Simulation summary

TaMoW2B2 (Cmmm) was studied in PBEsol, where its unit cell volume (Z = 4) equals 297.5 Å³.

MgBe13 (Fm-3c) was studied in r2SCAN, where its unit cell volume (112 atoms) equals 1026 Å³ and its volume per atom equals 9.160 Å³.

Al18AsN17 (I-42d) was studied in r2SCAN, where its unit-cell volume (Z = 4) equals 1574 Å³.

FeCrO4 (I4_1md) was studied in PBE+U, where its conventional cell volume equals 240.2 Å³, its number of atoms in the cell equals 24 and its volume per atom equals 10.01 Å³.

Within r2SCAN+rVV10, As2TeSe2 (C2/m) is found to have a conventional cell volume (20 atoms) of 521.4 Å³ and a volume per atom of 26.07 Å³.

CoIrGe2 (P2_1) was studied in r2SCAN, where its volume of the unit cell equals 110.4 Å³ and its number of atoms in the cell equals 8.

Within r2SCAN, Ti2MoSi2 (P4/mbm) is found to have a unit-cell volume (10 atoms) of 147.5 Å³.

Within PET-OMat-S (machine-learned potential), rock-salt KCl (Fm-3m) is found to have a unit-cell volume of 260.4 Å³ and a number of atoms in the cell of 8.

Within MACE-MPA-0 (machine-learned potential), TaNb3N4 (P-6m2) is found to have a unit cell volume of 87.32 Å³, a number of formula units Z of 1 and a volume per atom of 10.91 Å³.

Within r2SCAN, Al3PSb2 (Imm2) is found to have a unit-cell volume of 313.9 Å³ and a number of formula units Z of 2.

Within BEEF-vdW, AgAlSnTe2S2 (C2) is found to have a unit-cell volume of 424.2 Å³ and a number of formula units Z of 2.

ZrAl2Si (I4/mmm) was studied in PBEsol, where its volume of the unit cell (Z = 2) equals 131.5 Å³.